Ga4RhNi3 (space group R3, #146) by r²SCAN -> Fermi-level density of states 0.57 per eV per atom
Pt6PdSn (space group P4/mmm), Si substituting for Sn, 1 in 4 by r²SCAN -> lattice parameter along the a axis 3.928 Å, lattice parameter c 8.099 Å, average distance from the dopant site to its 12 nearest neighbors 2.791 Å, change in average atomic volume -0.561 %
Au2P7 (space group C2/m, #12) by r²SCAN -> E above hull 18 meV per atom, crystal binding energy relative to isolated atoms 3.47 eV per atom, calculated density 5.74 g/cm3, DFT+SOC formation energy -0.082 eV per atom
InTiZr2N (space group P4/mmm, #123) by r²SCAN -> real part of the relative permittivity at 633 nm 8.2, imaginary part of the dielectric function at 633 nm 22